Computed values

* Al3 C5 Zr3 (P63/mmc, #194): r2SCAN+rVV10 unit cell volume 267.3 Å³, number of formula units Z 2, volume per atom 12.15 Å³